First-principles data

Task: estimate the r²SCAN+U result for interstitial C in La9Ni5O19 [Fmm2] (remark: with the framework broken).
Answer: binding energy of one added C atom -0.55 eV